Calculated properties

- ZrTaNb9 (Cm): LDA volume of the unit cell (22 atoms) 386.1 Å³
- SrSnNb4O12 (P-1): r2SCAN volume of the unit cell 480.2 Å³, number of formula units Z 2
- Ag16O5 (#111): r2SCAN volume of the unit cell 364.4 Å³, number of formula units Z 1
- AuCuAl2 (#10): PBE volume of the unit cell 62.07 Å³, number of atoms in the cell 4
- FeOsO4 (#13): r2SCAN volume of the unit cell 125.0 Å³, number of formula units Z 2
- Na2PbBr4 (#65): HSEsol volume of the unit cell (Z = 2) 436.2 Å³
- ZrHfCrC (P-6m2): SevenNet-l3i5 (machine-learned potential) volume of the unit cell 124.6 Å³, number of atoms in the cell 8
- CdZnSeTe (#156): Stillinger-Weber (force field) volume of the unit cell 111.3 Å³, number of formula units Z 1